When bismuth indate (BiInO3) in Pcca is calculated with r2SCAN, the energy separation ΔE to the next valence band is 0.00 eV.